Computed values

AgPdNbO4 in P21/m; r²SCAN; volume of the unit cell (28 atoms): 373.5 Å³
Co2PdPt5 in I4/mmm, #139; r²SCAN; unit cell volume (Z = 2): 231.1 Å³
Sc2PBi in R-3m; PET-OMat-S (machine-learned potential); unit-cell volume (hexagonal axes): 271.1 Å³; number of formula units Z: 3
AuSn3Se2 in I4/mmm, #139; r2SCAN+rVV10; cell volume V: 296.4 Å³; number of formula units Z: 2
MgSc2Se4 in Imma, #74; r²SCAN; unit cell volume (Z = 4): 649.0 Å³
Pt6B in C2/c, #15; r²SCAN; unit cell volume (28 atoms): 402.4 Å³
BaRuPF in P4/nmm, #129; r²SCAN; unit cell volume: 156.0 Å³; number of formula units Z: 2
rhombohedral NaNbO3 in R3c, #161; MACE-MPA-0 (machine-learned potential); unit-cell volume (hexagonal axes): 378.1 Å³; number of atoms in the cell: 30
CoCrO3 in R-3; GGA-PBE; cell volume V (hexagonal axes, Z = 6): 274.8 Å³
MgNiFe4O8 in R3m, #160; GGA-PBE; unit cell volume (hexagonal axes): 449.7 Å³; number of formula units Z: 3
MgScPtSi in P63mc; MACE-MPA-0 (machine-learned potential); cell volume: 139.7 Å³; number of atoms in the cell: 8
Na2RhO2F in P-3m1, #164; r2SCAN+D3(BJ); unit cell volume (6 atoms): 65.40 Å³
LaMoO4 in P21/c, #14; r2SCAN+U; cell volume V: 323.8 Å³; number of atoms in the cell: 24; volume per atom: 13.49 Å³
Rb3TaSe2Po2 in Fmm2, #42; GGA-PBEsol; unit-cell volume (32 atoms): 1282 Å³
CsBa3HfTa2O9(BO3) in P4bm, #100; r²SCAN; cell volume V: 626.8 Å³; number of formula units Z: 2
CrPt2 in Immm, #71; GGA-PBEsol (remark: not the ground state; doubtful); cell volume V: 82.43 Å³; number of atoms in the cell: 6
HgGa2Se2Te2 in C2, #5; PET-OMAD-S (machine-learned potential); conventional cell volume (Z = 2): 396.7 Å³; volume per atom: 28.33 Å³
1T-PtTe2; rVV10; cell volume V: 79.74 Å³; number of formula units Z: 1
AuSn2 in Pnnm; r²SCAN; volume of the unit cell (Z = 2): 152.0 Å³
BAlN2 in P3m1, #156; optB86b-vdW; unit cell volume (4 atoms): 33.20 Å³
K2Pd3Se4 in Fddd, #70; GGA-PBEsol; cell volume V (Z = 8): 1778 Å³; volume per atom: 24.70 Å³
Co5Ni in P4/mmm; r²SCAN; unit cell volume: 64.62 Å³; number of formula units Z: 1
Ti10PdPt in C2/m; PET-OMAD-S (machine-learned potential); volume of the unit cell (Z = 2): 382.4 Å³
BaHfTe3 in P63mc, #186; HSEsol; volume of the unit cell: 341.2 Å³; number of atoms in the cell: 10